Zr4TiAg (P4/mmm); DFT-r2SCAN; E above hull: 50 meV per atom; cohesive energy (E$_{coh}$): 5.05 eV/atom; density of states at the Fermi energy: 1.00 per eV per atom; bare Sommerfeld coefficient: 14.16 mJ/(mol K²); theoretical density: 6.74 g/cm3
Sc$_{6}$Rh$_{5}$Al (Immm, No. 71); DFT-r2SCAN; E above hull: 39 meV per atom; cohesive energy (E$_{coh}$): 5.52 eV/atom; density of states at the Fermi energy: 0.40 per eV per atom; bare Sommerfeld coefficient: 11.3 mJ/(mol K²); theoretical density: 6.60 g/cm3